First-principles data

Formula & Symmetry & Case & Method & Atomic volume [Å^3/atom] \\
\hline
Hf2Ge0.5Ga0.5 & I4/mcm & random alloy & r2SCAN meta-GGA & 19.4 \\